r²SCAN+rVV10 gives CuAu-ordered InCuSe₂ a distance to the convex hull of 0.0 meV per atom, a cohesive energy (E_coh) of 3.58 eV per atom, a N(EF) of 0.003 per eV per atom, an unrenormalized Sommerfeld coefficient γ0 of 0.028 mJ/(mol K²) and a density of 5.77 g/cc. In the lab, InCuSe2 (I-42d) shows a cohesive energy of 3.239 eV per atom (heat of atomization). In the lab, InCuSe2 (chalcopyrite, I-42d) shows a density of 5.65 g/cm³.
DFT (r2SCAN) gives Cu₂Pt₃ (R3̄m) a distance to the convex hull of 19 meV per atom, a cohesive energy (E_coh) of 5.11 eV per atom, a N(EF) of 0.79 per eV per atom, an unrenormalized Sommerfeld coefficient γ0 of 9.30 mJ/(mol K²), a density of 16.94 g/cc and a DFT+SOC formation energy of -0.142 eV per atom.
DFT (r2SCAN) predicts that OsTiSr₄O₈ (Cmmm) has a distance to the convex hull of 18 meV per atom, a cohesive energy (E_coh) of 5.87 eV per atom, a N(EF) of 0.23 per eV per atom, an unrenormalized Sommerfeld coefficient γ0 of 7.7 mJ/(mol K²), a density of 6.17 g/cc and a DFT+SOC formation energy of -2.828 eV per atom.
DFT (r2SCAN) predicts that GaPd₂Mg₃Y₃ (P6̄2m) has a distance to the convex hull of 60 meV per atom, a cohesive energy (E_coh) of 3.77 eV per atom, a N(EF) of 0.77 per eV per atom, an unrenormalized Sommerfeld coefficient γ0 of 16.29 mJ/(mol K²) and a density of 5.22 g/cc.
DFT (r2SCAN) gives Cu₄ScSi₂ (P4₂/mnm) a distance to the convex hull of 13 meV per atom, a cohesive energy (E_coh) of 4.50 eV per atom, a N(EF) of 0.35 per eV per atom, an unrenormalized Sommerfeld coefficient γ0 of 5.74 mJ/(mol K²) and a density of 6.23 g/cc.
DFT (r2SCAN) gives Mg₂YGe (P4/mmm) a distance to the convex hull of 155 meV per atom, a cohesive energy (E_coh) of 3.27 eV per atom, a N(EF) of 0.31 per eV per atom, an unrenormalized Sommerfeld coefficient γ0 of 2.96 mJ/(mol K²) and a density of 4.02 g/cc.
DFT (r2SCAN) gives Pd₃CaP (P4/nmm) a distance to the convex hull of 0.0 meV per atom, a cohesive energy (E_coh) of 4.41 eV per atom, a N(EF) of 0.44 per eV per atom, an unrenormalized Sommerfeld coefficient γ0 of 5.25 mJ/(mol K²) and a density of 7.36 g/cc.
DFT (r2SCAN) predicts that Sc3Ta2C4 (C2/m) has a distance to the convex hull of 74 meV per atom, a cohesive energy (E_coh) of 7.19 eV per atom, a N(EF) of 0.32 per eV per atom, an unrenormalized Sommerfeld coefficient γ0 of 6.75 mJ/(mol K²), a density of 7.47 g/cc and a DFT+SOC formation energy of -0.696 eV per atom.
DFT (r2SCAN) predicts that LaNiRhSnP (P4/nmm) has a distance to the convex hull of 26 meV per atom, a cohesive energy (E_coh) of 5.08 eV per atom, a N(EF) of 0.58 per eV per atom, an unrenormalized Sommerfeld coefficient γ0 of 6.85 mJ/(mol K²), a density of 8.29 g/cc and a DFT+SOC formation energy of -0.944 eV per atom.
DFT (r2SCAN) predicts that Ga₃Pd (Cmcm) has a distance to the convex hull of 31 meV per atom, a cohesive energy (E_coh) of 3.47 eV per atom, a N(EF) of 0.24 per eV per atom, an unrenormalized Sommerfeld coefficient γ0 of 2.24 mJ/(mol K²) and a density of 7.88 g/cc.
DFT (r2SCAN) predicts that Y3Rh8Pt (R-3m) has a distance to the convex hull of 0.0 meV per atom, a cohesive energy (E_coh) of 5.80 eV per atom, a N(EF) of 0.74 per eV per atom, an unrenormalized Sommerfeld coefficient γ0 of 21.0 mJ/(mol K²), a density of 10.32 g/cc and a DFT+SOC formation energy of -0.663 eV per atom.
r²SCAN+rVV10 gives Ag₅TlTe₄ (Immm) a distance to the convex hull of 81 meV per atom, a cohesive energy (E_coh) of 2.87 eV per atom, a N(EF) of 0.34 per eV per atom, an unrenormalized Sommerfeld coefficient γ0 of 7.9 mJ/(mol K²), a density of 7.63 g/cc and a DFT+SOC formation energy of -0.041 eV per atom.
r²SCAN+rVV10 predicts that Rb4PuO4 (C2/m) has a distance to the convex hull of 2 meV per atom, a cohesive energy (E_coh) of 4.11 eV per atom, a N(EF) of 0.10 per eV per atom, an unrenormalized Sommerfeld coefficient γ0 of 2.07 mJ/(mol K²), a density of 4.33 g/cc and a DFT+SOC formation energy of -2.096 eV per atom.
DFT (r2SCAN) gives IrLa₂CaBa (P4/mmm) a distance to the convex hull of 51 meV per atom, a cohesive energy (E_coh) of 4.18 eV per atom, a N(EF) of 0.73 per eV per atom, an unrenormalized Sommerfeld coefficient γ0 of 8.65 mJ/(mol K²), a density of 5.57 g/cc and a DFT+SOC formation energy of -0.343 eV per atom.
DFT (r2SCAN) predicts that Cu₄Ni₂La₃ (C2/m) has a distance to the convex hull of 10 meV per atom, a cohesive energy (E_coh) of 4.29 eV per atom, a N(EF) of 0.75 per eV per atom, an unrenormalized Sommerfeld coefficient γ0 of 15.93 mJ/(mol K²) and a density of 7.25 g/cc.
r²SCAN+rVV10 predicts that SnYSe (I4/mmm) has a distance to the convex hull of 40 meV per atom, a cohesive energy (E_coh) of 4.92 eV per atom, a N(EF) of 0.38 per eV per atom, an unrenormalized Sommerfeld coefficient γ0 of 2.70 mJ/(mol K²), a density of 6.32 g/cc and a DFT+SOC formation energy of -1.412 eV per atom.
DFT (r2SCAN) gives Sn₃Au₄Ag₂ (C2/m) a distance to the convex hull of 88 meV per atom, a cohesive energy (E_coh) of 3.27 eV per atom, a N(EF) of 0.32 per eV per atom, an unrenormalized Sommerfeld coefficient γ0 of 6.84 mJ/(mol K²), a density of 11.26 g/cc and a DFT+SOC formation energy of -0.014 eV per atom.
DFT (r2SCAN) predicts that ZrTi3Sb2 (Pmc21) has a distance to the convex hull of 109 meV per atom, a cohesive energy (E_coh) of 4.67 eV per atom, a N(EF) of 0.49 per eV per atom, an unrenormalized Sommerfeld coefficient γ0 of 6.90 mJ/(mol K²), a density of 6.80 g/cc and a DFT+SOC formation energy of -0.530 eV per atom.
DFT (r2SCAN) predicts that YTaCo2 (P4/mmm) has a distance to the convex hull of 27 meV per atom, a cohesive energy (E_coh) of 5.52 eV per atom, a N(EF) of 0.47 per eV per atom, an unrenormalized Sommerfeld coefficient γ0 of 4.44 mJ/(mol K²), a density of 9.64 g/cc and a DFT+SOC formation energy of -0.140 eV per atom.
DFT (r2SCAN) gives SnPd₃La₂Ge₄ (P4̄m2) a distance to the convex hull of 50 meV per atom, a cohesive energy (E_coh) of 4.66 eV per atom, a N(EF) of 0.29 per eV per atom, an unrenormalized Sommerfeld coefficient γ0 of 6.8 mJ/(mol K²), a density of 8.15 g/cc and a DFT+SOC formation energy of -0.764 eV per atom.
r²SCAN+rVV10 gives Ag₂GeSbSe₄ (Pmn2₁) a distance to the convex hull of 80 meV per atom, a cohesive energy (E_coh) of 3.16 eV per atom, a N(EF) of 0.41 per eV per atom, an unrenormalized Sommerfeld coefficient γ0 of 7.84 mJ/(mol K²), a density of 6.79 g/cc and a DFT+SOC formation energy of -0.154 eV per atom.
DFT (r2SCAN) predicts that Ni₅Sr (P6/mmm) has a distance to the convex hull of 42 meV per atom, a cohesive energy (E_coh) of 4.16 eV per atom, a N(EF) of 0.90 per eV per atom, an unrenormalized Sommerfeld coefficient γ0 of 12.78 mJ/(mol K²) and a density of 7.46 g/cc.
DFT (r2SCAN) predicts that Pd₇Ca₃B₂ (R3̄m) has a distance to the convex hull of 22 meV per atom, a cohesive energy (E_coh) of 4.60 eV per atom, a N(EF) of 0.19 per eV per atom, an unrenormalized Sommerfeld coefficient γ0 of 5.4 mJ/(mol K²) and a density of 7.41 g/cc.
DFT (r2SCAN) gives Pt₅Pd (Cmmm) a distance to the convex hull of 16 meV per atom, a cohesive energy (E_coh) of 5.42 eV per atom, a N(EF) of 1.18 per eV per atom, an unrenormalized Sommerfeld coefficient γ0 of 16.68 mJ/(mol K²), a density of 19.43 g/cc and a DFT+SOC formation energy of 0.005 eV per atom.